Computed values

PBEsol+DMFT run on Co2FeSi2 (Pmma) finished: max. long-lived d moment (PM state) = 1.688 μ_B, largest instantaneous d-shell moment m_inst = 2.213 μ_B
r2SCAN run on Hf4MnZn3 (P4/mmm) finished: compression modulus = 135 GPa
r²SCAN+rVV10 shifted to the HSE06 gap run on CsGeClF2 (P21/m) finished: static index of refraction (electronic only) = 1.71, ε∞ = 2.91, 589 nm refractive index = 1.75, birefringence Δn at long wavelengths = 0.235, Δn at 589 nm = 0.280, Abbe number Vd = 24
RS-DDH run on C2H4O2SSe (Pc) finished: calculated band gap Eg = 5.6 eV
r2SCAN run on Co4MoTa (P-3m1) finished: magnetization M = 1.2 Bohr magnetons per atom
PBEsol run on stannite Cu2ZnGeSe4 (I-42m), Cr substituting for Ge, 1 in 4 finished: total magnetic moment per cell = 1.991 μ_B, largest local spin magnetic moment μ_spin = 2.269 μ_B
r2SCAN run on scandium trialuminide (P6_3/mmc) finished: square root of the mean-square Fermi velocity = 0.63 ×10⁶ m/s, electron–phonon coupling-weighted log-average phonon energy ħω_log = 24 meV, Allen–Dynes root-mean-square phonon frequency ω2 = 28 meV, EPC constant λ × second moment of the phonon energy ⟨ω²⟩ = 320 meV², phonon energy ħω where cumulative λ(ω) reaches λ/2 = 28 meV, energy of the highest-frequency phonon mode = 43 meV
r²SCAN with spin–orbit coupling run on As2SeS2 (P2_1/c), p-type conduction (remark: The undoped crystal's own electrons and holes change the coefficient by 10 μV/K or more up to 10¹⁸ per cm³ at 900 K, and the second set's often at heavier doping and lower temperature too. Those values hang on the gap, and on giving electrons and holes the same relaxation time. r2SCAN usually makes a gap too narrow. HSE06 gives these bands a gap of 1.80 eV) finished: thermoelectric power (TEP) at 300 K with doping of 1e+18 per cubic centimetre = 541 μV/K, thermoelectric power (TEP) at 300 K with doping of 1e+19 per cubic centimetre = 348 μV/K, thermoelectric power (TEP) at 300 K with doping of 1e+20 per cubic centimetre = 178 μV/K, thermoelectric power (TEP) at 300 K with doping of 1e+21 per cubic centimetre = 54 μV/K
r²SCAN+U run on Ca3Fe2Zr2SiO12 (I41/acd) finished: compression modulus = 128 GPa
r²SCAN with spin–orbit coupling run on ZnBa2F6 (Cmce), p-type conduction (remark: The holes are so heavy that they may hop rather than move in bands, which the calculation assumes) finished: thermoelectric power (TEP) at 600 K with doping of 1e+18 per cubic centimetre = 831 μV/K, thermoelectric power (TEP) at 600 K with doping of 1e+19 per cubic centimetre = 633 μV/K, thermoelectric power (TEP) at 600 K with doping of 1e+20 per cubic centimetre = 434 μV/K, thermoelectric power (TEP) at 600 K with doping of 1e+21 per cubic centimetre = 233 μV/K
r²SCAN+rVV10 shifted to the HSE06 gap run on Tl3KRb4Cl8 (R-3m) finished: static index of refraction (electronic only) = 1.74, ε∞ = 3.01, 589 nm refractive index = 1.77, birefringence Δn at long wavelengths = 0.004, Δn at 589 nm = 0.005, Abbe number Vd = 29
r2SCAN run on MgHfZn11 (C2/m) finished: mean net atomic charge of Mg from Bader analysis = 1.56 e, mean net atomic charge of Hf from Bader analysis = 1.38 e, mean net atomic charge of Zn from Bader analysis = -0.27 e
r²SCAN with spin–orbit coupling run on KNO2 (Cm), electrons (remark: The electrons are so heavy that they may hop rather than move in bands, which the calculation assumes) finished: thermoelectric power (TEP) at 900 K with doping of 1e+18 per cubic centimetre = -864 μV/K, thermoelectric power (TEP) at 900 K with doping of 1e+19 per cubic centimetre = -666 μV/K, thermoelectric power (TEP) at 900 K with doping of 1e+20 per cubic centimetre = -467 μV/K, thermoelectric power (TEP) at 900 K with doping of 1e+21 per cubic centimetre = -266 μV/K
r²SCAN+U run on spinel nickel germanate finished: specific heat capacity at 300 K = 0.516 J/g·K
r2SCAN run on V4MgS8 (P-1) finished: Curie temperature = 377 K, magnetic ordering temperature in the mean-field approximation = 926 K, θCW = 926 K, magnon bandwidth W = 566 meV, quadratic spin-wave dispersion coefficient = 247 meV Å², exchange stiffness A = 2.5 pJ/m
r2SCAN run on scandium phosphide (P6_3/mmc) finished: ρλ product along the least favorable axis = 74.7 ×10⁻¹⁶ Ω m²